* jadeite (AlNaSi2O6) (C2/c): DFT (r2SCAN) unit cell volume (Z = 4) 402.4 Å³
* alpha-Zr (P63/mmc): EAM (force field) unit cell volume (2 atoms) 46.81 Å³, volume per atom 23.40 Å³
* monoclinic IrSeBr (C2/m): r²SCAN+D4 unit cell volume 275.4 Å³, number of atoms in the cell 12
* monoclinic Ca4PNbS8 (C2/m): SevenNet-l3i5 (machine-learned potential) unit cell volume (28 atoms) 632.0 Å³
* chalcopyrite GaAgSe2 (I-42d): DFT (PBEsol) unit cell volume 388.8 Å³, number of formula units Z 4, volume per atom 24.30 Å³
* monoclinic Hg5CdSe3S3 (Pm): DFT (PBE) unit cell volume (Z = 1) 343.0 Å³
* HgZn4STe4 (F222): PET-MAD-S 1.6 (machine-learned potential) unit cell volume 1112 Å³, number of atoms in the cell 40
* orthorhombic HfCuTlSe3 (Cmcm): r²SCAN+rVV10 unit cell volume (24 atoms) 557.3 Å³
* triclinic C8H8O2Se (P-1): r²SCAN+rVV10 unit cell volume 728.1 Å³, number of formula units Z 4
* monoclinic GaPN2O (Cm): DFT (PBEsol) unit cell volume (20 atoms) 236.8 Å³
* trigonal Y2La3 (P-3m1): DFT (r2SCAN) unit cell volume 179.4 Å³, number of atoms in the cell 5
* tetragonal GaInB2N4 (P-42m): DFT (PBE) unit cell volume 75.24 Å³, number of atoms in the cell 8
* Ni2In3 (P-3m1): MACE-MPA-0 (machine-learned potential) unit cell volume (Z = 1) 91.34 Å³
* cubic Au3Li (Pm-3m): DFT (r2SCAN) unit cell volume (Z = 1) 65.52 Å³
* MgIn2Se4 (Fd-3m): r²SCAN+rVV10 unit cell volume 1438 Å³, number of formula units Z 8
* tetragonal GaAg2BO4 (I-4): hybrid DFT (HSE06) unit cell volume 180.8 Å³, number of formula units Z 2, volume per atom 11.30 Å³
* orthorhombic Hg4AuAgZr2 (Amm2): hybrid DFT (HSE06) unit cell volume 324.4 Å³, number of formula units Z 2
* tetragonal Al3Ni4La2Si (P-4m2): DFT (PBEsol) unit cell volume (10 atoms) 168.0 Å³, volume per atom 16.80 Å³
* cubic Mo3Ti (Fm-3m): DFT (PBEsol) unit cell volume 243.4 Å³, number of atoms in the cell 16
* Ta2NbS4 (Pm): PET-MAD-S 1.6 (machine-learned potential) unit cell volume (14 atoms) 269.3 Å³
* layered CoLiO2 (R-3m): DFT (PBEsol) unit cell volume (hexagonal axes, 12 atoms) 94.70 Å³
* TaTiC (R3m): DFT (r2SCAN) unit cell volume (hexagonal axes) 486.2 Å³, number of formula units Z 12
* monoclinic AlGa2NAs2 (Pm): DFT (r2SCAN) unit cell volume (12 atoms) 218.3 Å³, volume per atom 18.19 Å³
* Ca3SnS4 (P4/mmm): DFT-LDA unit cell volume 178.4 Å³, number of atoms in the cell 8
* tetragonal TiSn2O4 (P4_2/mbc): PET-OMAD-S (machine-learned potential) unit cell volume (28 atoms) 422.4 Å³, volume per atom 15.09 Å³
* rhombohedral Dy4Ba3O9 (R3): DFT (r2SCAN) unit cell volume (hexagonal axes) 816.5 Å³, number of formula units Z 3
* rhombohedral Al9Ba5 (R-3m): PET-MAD-S 1.6 (machine-learned potential) unit cell volume (hexagonal axes) 1166 Å³, number of atoms in the cell 42
* tetragonal MgIn2 (I4/mcm): SevenNet-l3i5 (machine-learned potential) unit cell volume (12 atoms) 306.8 Å³
* cubic LiNaS (F-43m): SevenNet-0 (machine-learned potential) unit cell volume 242.2 Å³, number of atoms in the cell 12
* Li2AcGaSe3S (Cm): PET-OMat-S+D3(BJ) (machine-learned potential) unit cell volume (16 atoms) 354.2 Å³
* trigonal Cs2Te (P-3m1): DFT (r2SCAN) unit cell volume (Z = 1) 165.8 Å³
* tetragonal Hg4ZnSe2Te3 (I-4m2): r²SCAN+rVV10+SOC unit cell volume 615.7 Å³, number of formula units Z 2